Calculated properties

r²SCAN+rVV10 predicts that BiCl6HK2 in P1 has an EFG V_zz (Bi) of -9.47 ×10²¹ V/m², an EFG asymmetry (Bi) of 0.96, a magnitude of the Bi quadrupole coupling constant of 96.7 MHz, a position of the highest-frequency peak in the bismuth NQR spectrum of 14.8 MHz, an EFG V_zz (H) of 0.71 ×10²¹ V/m² and an EFG asymmetry (H) of 0.03.
r2SCAN meta-GGA gives the Y-Ni-Pt compound Y4NiPt3 in Pm an EFG V_zz (Ni) of -3.15 ×10²¹ V/m², an EFG asymmetry (Ni) of 0.58, a magnitude of the Ni quadrupole coupling constant of 12.3 MHz and a position of the highest-frequency peak in the nickel NQR spectrum of 6.50 MHz.